YOF [P21/c, No. 14] by r2SCAN -> strongest Raman line 525 cm-1, strongest Raman line percent of area 14, strongest Raman line efficiency 21 ×10⁻⁹ per cm per sr, total Raman efficiency 140 ×10⁻⁹ per cm per sr, mean electronic permittivity 3.07
α-YSF [P4/nmm] by r2SCAN -> strongest Raman line 273 cm-1, strongest Raman line percent of area 39, strongest Raman line efficiency 150 ×10⁻⁹ per cm per sr, total Raman efficiency 390 ×10⁻⁹ per cm per sr, mean electronic permittivity 5.34
La3PtGa5O14 [P321, No. 150] by r2SCAN -> strongest Raman line 560 cm-1, strongest Raman line percent of area 11, strongest Raman line efficiency 58 ×10⁻⁹ per cm per sr, total Raman efficiency 530 ×10⁻⁹ per cm per sr, mean electronic permittivity 4.10
Bi2ZrO5 [Pnma, No. 62] by r2SCAN -> strongest Raman line 64 cm-1, strongest Raman line percent of area 21, strongest Raman line efficiency 950 ×10⁻⁹ per cm per sr, total Raman efficiency 4600 ×10⁻⁹ per cm per sr, mean electronic permittivity 6.70
BaSi7N10 [Pc, No. 7] by r2SCAN -> strongest Raman line 210 cm-1, strongest Raman line percent of area 7, strongest Raman line efficiency 11 ×10⁻⁹ per cm per sr, total Raman efficiency 150 ×10⁻⁹ per cm per sr, mean electronic permittivity 4.08
Sr3Ga3Ge2SbO14 [P321, No. 150] by r2SCAN -> strongest Raman line 556 cm-1, strongest Raman line percent of area 26, strongest Raman line efficiency 67 ×10⁻⁹ per cm per sr, total Raman efficiency 260 ×10⁻⁹ per cm per sr, mean electronic permittivity 3.25
Na3VO3S [R3c, No. 161] by r2SCAN -> strongest Raman line 847 cm-1, strongest Raman line percent of area 25, strongest Raman line efficiency 140 ×10⁻⁹ per cm per sr, total Raman efficiency 570 ×10⁻⁹ per cm per sr, mean electronic permittivity 3.13
MgNi2Sn [Fm-3m] by r2SCAN -> strongest Raman line 129 cm-1
ZrMo2O8 [C2/m, No. 12] by r2SCAN+rVV10 and r2SCAN -> strongest Raman line 757 cm-1, strongest Raman line percent of area 21, strongest Raman line efficiency 430 ×10⁻⁹ per cm per sr, total Raman efficiency 2100 ×10⁻⁹ per cm per sr, mean electronic permittivity 4.22
BaTm2O4 [Pnma] by r2SCAN -> strongest Raman line 295 cm-1, mean electronic permittivity 3.99
PdB2O4 [I-42d, No. 122] by r2SCAN -> strongest Raman line 605 cm-1, strongest Raman line percent of area 16, strongest Raman line efficiency 280 ×10⁻⁹ per cm per sr, total Raman efficiency 1800 ×10⁻⁹ per cm per sr, mean electronic permittivity 4.16
CuScS2 [P3m1] by r2SCAN -> strongest Raman line 100 cm-1, strongest Raman line percent of area 40, strongest Raman line efficiency 3700 ×10⁻⁹ per cm per sr, total Raman efficiency 9300 ×10⁻⁹ per cm per sr, mean electronic permittivity 9.35